Computed values

- Mn2Ga2Se5 (P-3m1), sheet, 2 layers: rVV10 (remark: not the ground state) cleavage energy Ecl 0.35 J m⁻²
- InAlBAs3 (Pm), Pm chemical order, 56% hetero-pairs: GAM (remark: doubtful: the gap is so narrow that the bands may be crossed or inverted) calculated energy gap 0.03 eV
- radium cerium osmium oxide (Ra2CeOsO6) (Fm-3m): r²SCAN distance to the convex hull 0.0 meV/atom, cohesive energy (E_coh) 5.87 eV/atom, ρ 9.36 g/cm^3, spin-orbit-corrected formation energy per atom -2.667 eV/atom
- Hf3NbS8 (R-3m): AM05 mean density of states in a window of roughly ±0.4 eV centred on EF 0.304 states/eV per atom
- MgHfCuZn (F-43m): SCAN E_f -0.23 eV/atom
- kotulskite (PdTe) (P63/mmc), (10-11) surface: PBEsol electron work function 4.69 eV
- CuAlIBr3 (P1): r²SCAN+rVV10 magnitude of CQ(Al) 0.658 MHz, highest Al NQR frequency 0.193 MHz, electric field gradient (EFG) Vzz at iodine nuclei 40.6 ×10²¹ V/m², I quadrupolar asymmetry parameter ηQ 0.82, magnitude of CQ(I) 675 MHz, highest I NQR frequency 184 MHz
- Ag3SF (R3): r²SCAN shear modulus 10.5 GPa, modulus of elasticity 29.5 GPa, Poisson's ratio 0.40, ρ 6.45 g/cm^3, bulk modulus 49.0 GPa, universal anisotropy index (5G_V/GR + KV/KR − 6) 0.95